Simulation summary

Ta$_{2}$Co$_{3}$P (space group P6$_{3}$/mmc) by DFT (r2SCAN) -> mean atomic volume 12.2 Å³ per atom
La$_{2}$Co$_{3}$RhAs$_{4}$ (space group P$\bar{4}$m2) by DFT (r2SCAN) -> modulus of elasticity in shear 67.9 GPa, Young's modulus 174 GPa, ν 0.28, density 8.30 g/cm^3, K 130 GPa, elastic anisotropy (universal index) 0.21
InTe$_{2}$Se (space group P2$_{1}$/m), at 300 kelvin by r2SCAN+rVV10 -> κ-weighted median phonon group velocity for transport along the least conductive direction 0.86 km/s, median heat-carrier lifetime in the least thermally conductive direction 17 ps
SnGe$_{7}$ (space group I$\bar{4}$2m) by PET-OMAD-S (machine-learned potential) -> formation energy 0.02 eV atom⁻¹
TaNiRuZn (space group I-4m2) by DFT (r2SCAN) -> density of states at the Fermi level 0.32 per eV per atom
HgBeS$_{2}$ (space group I$\bar{4}$2d), antisite S on the Hg sublattice by r2SCAN with HSE06 band edges -> zero-phonon line (ZPL) for hole capture at q = -1 1.73 eV, relaxation energy for hole capture in charge state -1 0.93 eV, average phonon energy ⟨ħω⟩ for hole trapping at a defect of charge -1 21 meV, lower bound on the Huang–Rhys factor S for hole capture in charge state -1 43.8, classical energy barrier for hole capture by multiphonon emission at charge -1 0.17 eV, luminescence peak if a centre of charge -1 captures a hole radiatively 0.80 eV
YbTaO$_{4}$ (space group P2/c) by DFT (r2SCAN) -> conduction-band effective mass at 8° from the a axis 24 m_0, conduction-band effective mass at 8° from the normal to the (001) plane 44 m_0
Mo$_{2}$O$_{4}$(P$_{2}$O$_{7}$) (space group Pnma), Li in an interstitial position by hybrid DFT (HSE06) (remark: further charges may be stable) -> (+1/0) defect level above the top of the valence band 3.54 eV, (+1/0) defect level below the bottom of the conduction band 0.68 eV
Zr$_{3}$Cu$_{4}$Si$_{4}$ (space group Immm) by DFT (r2SCAN) -> ρλ product along the least favorable axis 20.5 ×10⁻¹⁶ Ω m²
HfVMo (space group Imma) by DFT (r2SCAN) -> net spin moment 0.00 Bohr magnetons per atom
Nd$_{3}$S$_{2}$Br$_{5}$ (space group Pnma) by hybrid DFT (HSE06) (remark: 4f levels left out) -> calculated smallest valence-to-conduction band separation at the same k-point 3.93 eV
Co$_{3}$AgAl$_{4}$ (space group P3m1), keeping the Co$_{3}$CuAl$_{4}$ lattice by HSE12 -> net spin moment 0.66 Bohr magnetons per atom